Simulation summary

crystal & space group & functional & result \\
\hline
LaLiO2 & P3m1, no. 156 & DFT-PBE & unit cell volume (Z = 1) 67.62 Å³; volume per atom 16.90 Å³ \\
ordered W0.5Mo0.5 & Fd-3m, no. 227 & DFT-r2SCAN & unit cell volume 252.5 Å³; number of atoms in the cell 16; volume per atom 15.78 Å³ \\